Simulation summary

With r²SCAN+rVV10, we obtain for Ba3SmInS6 (R-3c) (for T = 600 K) a median mean free path of heat carriers of 16 nm, a median speed of heat-carrying phonons of 2.4 km s⁻¹ and a τ_median of heat-conducting phonons of 6.0 ps.
With r²SCAN, we obtain for NaAsS2 (P21/c) (at 300 K) a median mean free path of heat carriers of 14 nm, a median speed of heat-carrying phonons of 1.8 km s⁻¹ and a τ_median of heat-conducting phonons of 6.4 ps.
Calculations on Lu2GeO5 (Pnma) (for T = 300 K) with r²SCAN yield a median mean free path of heat carriers of 96 nm, a median speed of heat-carrying phonons of 2.9 km s⁻¹ and a τ_median of heat-conducting phonons of 30 ps.
Calculations on Mg2MnSbO6 (P1) (for T = 600 K) with r²SCAN+U yield a median mean free path of heat carriers of 23 nm, a median speed of heat-carrying phonons of 4.1 km s⁻¹ and a τ_median of heat-conducting phonons of 4.7 ps.
Calculations on AgCuIn2Te4 (I-4) (for T = 300 K) with r²SCAN+rVV10 yield a median mean free path of heat carriers of 110 nm, a median speed of heat-carrying phonons of 1.7 km s⁻¹ and a τ_median of heat-conducting phonons of 53 ps.
With r²SCAN+rVV10, we obtain for Rb2ZrAs2S6 (P-3) (for T = 300 K) a median mean free path of heat carriers of 8.1 nm, a median speed of heat-carrying phonons of 1.8 km s⁻¹ and a τ_median of heat-conducting phonons of 4.4 ps.
Calculations on CoO2 (C2/m) (for T = 600 K) with r²SCAN+U+rVV10 yield a median mean free path of heat carriers of 35 nm, a median speed of heat-carrying phonons of 5.2 km s⁻¹ and a τ_median of heat-conducting phonons of 6.0 ps.
Calculations on YAlSe3 (Pm) (for T = 600 K) with r²SCAN+rVV10 yield a median mean free path of heat carriers of 4.4 nm, a median speed of heat-carrying phonons of 1.6 km s⁻¹ and a τ_median of heat-conducting phonons of 2.8 ps.
With r²SCAN, we obtain for BaPtO3 (P63mc) (for T = 300 K) a median mean free path of heat carriers of 22 nm, a median speed of heat-carrying phonons of 4.4 km s⁻¹ and a τ_median of heat-conducting phonons of 5.3 ps.
Calculations on Y3BiS6 (R-3) (for T = 300 K) with r²SCAN+rVV10 yield a median mean free path of heat carriers of 95 nm, a median speed of heat-carrying phonons of 2.1 km s⁻¹ and a τ_median of heat-conducting phonons of 32 ps.
Calculations on HgAs2O6 (P-31m) (for T = 600 K) with r²SCAN yield a median mean free path of heat carriers of 4.9 nm, a median speed of heat-carrying phonons of 2.8 km s⁻¹ and a τ_median of heat-conducting phonons of 1.3 ps.
Calculations on La5V2O12 (C2) (for T = 300 K) with r²SCAN+U yield a median mean free path of heat carriers of 18 nm, a median speed of heat-carrying phonons of 2.8 km s⁻¹ and a τ_median of heat-conducting phonons of 6.2 ps.
With r²SCAN+U, we obtain for ScWO4 (Cmmm) (at 300 K) a median mean free path of heat carriers of 37 nm, a median speed of heat-carrying phonons of 3.5 km s⁻¹ and a τ_median of heat-conducting phonons of 9.5 ps.
With r²SCAN+rVV10, we obtain for WMoTeSe3 (P-6m2) (for T = 300 K) a median mean free path of heat carriers of 120 nm, a median speed of heat-carrying phonons of 2.5 km s⁻¹ and a τ_median of heat-conducting phonons of 44 ps.
Calculations on double perovskite La2FeCrO6 (P21/c) (for T = 300 K) with r²SCAN+U yield a median mean free path of heat carriers of 71 nm, a median speed of heat-carrying phonons of 3.2 km s⁻¹ and a τ_median of heat-conducting phonons of 16 ps.
Calculations on RbSm2CuSe4 (Cmcm) (at 300 K) with r²SCAN+rVV10 yield a median mean free path of heat carriers of 32 nm, a median speed of heat-carrying phonons of 1.8 km s⁻¹ and a τ_median of heat-conducting phonons of 16 ps.
With r²SCAN+rVV10, we obtain for Sr3As4 (Fdd2) (for T = 300 K) a median mean free path of heat carriers of 31 nm, a median speed of heat-carrying phonons of 2.1 km s⁻¹ and a τ_median of heat-conducting phonons of 14 ps.